| Crystal | Space group | Method | Remark | Result |
|---|---|---|---|---|
| In2Ag2Te3S | C2 | r2SCAN+rVV10 | - | volume of the unit cell 493.1 Å³; number of formula units Z 2 |
| P-AlTi3C | - | SevenNet-l3i5 (machine-learned potential) | - | volume of the unit cell (5 atoms) 73.10 Å³ |
| IrLi8O6 | R-3 | DFT (r2SCAN) | - | volume of the unit cell (hexagonal axes, Z = 3) 374.9 Å³; volume per atom 8.330 Å³ |
| InAu | P21/m | hybrid DFT (HSE06) | - | volume of the unit cell 84.43 Å³; number of formula units Z 2 |
| IrMoRe2Ta4 | Pmmm | DFT (r2SCAN) | - | volume of the unit cell 130.2 Å³; number of atoms in the cell 8 |
| BaGeP2Se8 | C2/m | vdW-DF-cx | - | volume of the unit cell (24 atoms) 602.2 Å³; volume per atom 25.09 Å³ |
| AlRuCe2 | P63cm | DFT (r2SCAN) | - | volume of the unit cell 521.8 Å³; number of atoms in the cell 24 |
| ordered Ge0.875Si0.125 | Pmm2 | Tersoff (force field) | - | volume of the unit cell (8 atoms) 178.2 Å³ |
| LuBaLiTeO6 | F-43m | SevenNet-l3i5 (machine-learned potential) | - | volume of the unit cell (40 atoms) 505.7 Å³; volume per atom 12.64 Å³ |
| In3P2As | P3m1 | PET-OMat-S (machine-learned potential) | - | volume of the unit cell 164.9 Å³; number of formula units Z 1 |
| K4Sr28Sn11Bi28 | P-4 | r2SCAN+rVV10 | - | volume of the unit cell 2738 Å³; number of atoms in the cell 71 |
| ZnLi4Hf | F-43m | vdW-DF-C09 | - | volume of the unit cell 374.6 Å³; number of formula units Z 4 |
| Ca2CdPt4Ge3 | P-4m2 | DFT-PBEsol | - | volume of the unit cell (10 atoms) 190.5 Å³ |
| cubic CdS | F-43m | DFT (r2SCAN) | - | volume of the unit cell 204.0 Å³; number of formula units Z 4; volume per atom 25.50 Å³ |
| CO2-III | Cmce | rVV10 | doubtful: two programs disagree under rVV10 | volume of the unit cell 167.8 Å³; number of atoms in the cell 12; volume per atom 13.99 Å³ |
| ordered LuSc1.5Ga0.5N3 | Pm | hybrid DFT (HSE06) | - | volume of the unit cell 141.6 Å³; number of atoms in the cell 12 |